Simulation summary

intermetallic Mg3Hf3NiPd5 [Cmm2], 8 GPa by HSE06 → DOS near EF (about ±0.4 eV) 0.434 states/eV per atom
intermetallic RbGa3 [I-4m2] by r2SCAN → incompressibility 38 GPa
hafnium molybdenum nitride HfMoN2 [P-6] by PET-OMAD-S (machine-learned potential) → G_Hill 138.8 GPa, E_Hill 355.9 GPa, elastic modulus C11 428.7 GPa, elastic modulus C12 223.0 GPa, elastic modulus C13 145.5 GPa, elastic modulus C33 566.1 GPa
scandium titanium germanide ScTiGe [I4/mmm] by r2SCAN → TC 296 K, energy span of the magnon dispersion 582 meV
VB2O4 [C2/c] by r2SCAN → incompressibility 207 GPa
intermetallic Mg2Au8Ga [Immm] by r2SCAN → 5d orbital population per Au atom (occupied states) 9.7, occupied Au 5d band centre relative to EF -4.71 eV, 4s orbital population per Ga atom (occupied states) 1.4, occupied Ga 4s band centre relative to EF -7.37 eV, 4p orbital population per Ga atom (occupied states) 2.7, occupied Ga 4p band centre relative to EF -4.19 eV
yttrium zirconium nitride Y5Zr3N8 [R-3m] by r2SCAN → phonon-limited resistivity at 300 K along the most conductive direction (r2SCAN) 14.77 uOhm cm
francium tin chloride Fr2SnCl4 [I4/mmm] by r²SCAN + spin-orbit coupling → r2SCAN band gap with spin-orbit coupling 1.46 eV
scandium bismuth telluride Sc4Bi3Te [Cmmm] by r²SCAN, with independent particles → film k at 193 nm 1.94, film RI at 193 nm 1.52
SrSn(001)/HfS2(0001) interface by r²SCAN+rVV10 with HSE06 band edges (remark: this method failed a lab check: a barrier's change between two metals on one substrate) → n-type Schottky barrier 0.23 eV, p-type Schottky barrier 1.62 eV
indium chromium sulfide In7Cr9S24 [Cm] by r2SCAN → heat of formation -0.92 eV/atom
indium aluminum antimonide In3AlSb4 [P-43m], Mg atom occupying an Al lattice site by r²SCAN+rVV10 with HSE06 band edges → (-/0) defect level above the top of the valence band 0.02 eV, (-/0) defect level below the bottom of the conduction band 0.81 eV